Simulation summary

- orthorhombic O6 Pb1 Ti2 (Pbcn): r2SCAN with independent particles and HSE06's gap Abbe number (ν_d) 15.9, spread of the absorption onset energy E_onset between polarisations 0.11 eV, ion-clamped dielectric constant within the independent-particle approximation (IPA) 5.70, theoretical maximum solar cell efficiency for a film 500 nm thick 0.9 %, optical absorption coefficient α at 589 nm 0.00 per μm